DFT results

We ran PBE on ZrMoN₂ [R-3m] and found that its unit cell volume (hexagonal axes) is 134.5 Å³, its number of atoms in the cell is 12 and its volume per atom is 11.21 Å³.